## 4H-Si
SCAN results
unit cell volume (8 atoms): 159.9 Å³

## KAg2AsO4 [I-42m]
PBEsol results
unit cell volume (16 atoms): 240.4 Å³

## rhombohedral CuSiNS [R3m, rhombohedral]
PET-MAD-S 1.6 (machine-learned potential) results
unit cell volume (hexagonal axes, 12 atoms): 233.6 Å³
volume per atom: 19.46 Å³

## tetragonal intermetallic Mn<sub>2</sub>Ru<sub>4</sub>Al<sub>3</sub>In<sub>3</sub> [I4/mmm, tetragonal]
r2SCAN results
remark: doubtful: two programs disagree under PBEsol
cell volume V (24 atoms): 367.1 Å³

## monoclinic indium bromide (In<sub>4</sub>Br<sub>7</sub>) [C2/c, monoclinic]
r2SCAN+rVV10 results
unit cell volume (Z = 8): 2996 Å³

## monoclinic strontium europium americium oxide (Sr<sub>2</sub>EuAmO<sub>6</sub>) [P2<sub>1</sub>/c, monoclinic]
r2SCAN results
unit cell volume: 308.4 Å³
number of formula units Z: 2

## Sr4AcAsSe4 [P4/nmm]
r2SCAN+rVV10 results
conventional cell volume (Z = 2): 621.2 Å³

## monoclinic CsAs<sub>3</sub>F<sub>10</sub> [P2<sub>1</sub>, monoclinic]
r2SCAN results
unit cell volume: 536.8 Å³
number of atoms in the cell: 28

## trigonal nickel gallium silicide (Ni<sub>3</sub>GaSi<sub>5</sub>) [P3m1, trigonal]
r2SCAN results
cell volume (9 atoms): 118.4 Å³
volume per atom: 13.15 Å³

## monoclinic Zn<sub>2</sub>Sn<sub>2</sub>SiGeO<sub>10</sub> [C2, monoclinic]
PBEsol results
volume of the unit cell: 408.9 Å³
number of formula units Z: 2

## cubic zinc cadmium oxide (ZnCd<sub>3</sub>O<sub>4</sub>) [P-43m, cubic]
r2SCAN results
unit cell volume: 121.6 Å³
number of formula units Z: 1

## NaAlTe2 [I4/mcm]
r2SCAN+rVV10 results
unit-cell volume (16 atoms): 458.7 Å³
volume per atom: 28.67 Å³

## rhombohedral intermetallic IrPdBi<sub>6</sub> [R-3, rhombohedral]
r2SCAN+rVV10 results
volume of the conventional unit cell (hexagonal axes, Z = 3): 657.4 Å³

## monoclinic tantalum cobalt boride (Ta<sub>3</sub>Co<sub>2</sub>B<sub>4</sub>) [C2/m, monoclinic]
PBE results
unit cell volume (36 atoms): 376.2 Å³

## orthorhombic cesium neptunium bromide (CsNpBr<sub>4</sub>) [Cmcm, orthorhombic]
r2SCAN+rVV10 results
unit cell volume: 959.5 Å³
number of formula units Z: 4

## Na [Im-3m]
EAM (force field) results
unit-cell volume: 78.99 Å³
number of atoms in the cell: 2
volume per atom: 39.49 Å³

## tetragonal intermetallic Zr<sub>3</sub>Au<sub>2</sub>Cd [P4/mmm, tetragonal]
HSE03+SOC results
conventional cell volume: 120.4 Å³
number of atoms in the cell: 6
volume per atom: 20.07 Å³

## tetragonal titanium silver antimonide (TiAg<sub>2</sub>Sb) [P4/mmm, tetragonal]
LDA results
unit cell volume: 70.19 Å³
number of atoms in the cell: 4

## cubic intermetallic Mo<sub>12</sub>IrPt<sub>3</sub> [Fm-3, cubic]
SevenNet-0 (machine-learned potential) results
conventional cell volume (64 atoms): 1010 Å³

## orthorhombic indium gallium aluminum antimonide (InGaAlSb<sub>3</sub>) [Amm2, orthorhombic]
PET-OMat-S (machine-learned potential) results
unit cell volume: 614.6 Å³
number of atoms in the cell: 24
volume per atom: 25.61 Å³

## orthorhombic Cu<sub>3</sub>PSe<sub>2</sub>S<sub>2</sub> [Pmn2<sub>1</sub>, orthorhombic]
r2SCAN+rVV10 results
unit cell volume: 295.2 Å³
number of formula units Z: 2

## Ti3TaNb6 [P4mm]
PBE results
volume of the conventional unit cell (10 atoms): 178.1 Å³

## CsRbPa2Se6 [Fm-3m]
r2SCAN results
conventional cell volume: 1337 Å³
number of atoms in the cell: 40

## cubic intermetallic RhPtAgSn [F-43m, cubic]
r2SCAN results
unit cell volume: 262.1 Å³
number of atoms in the cell: 16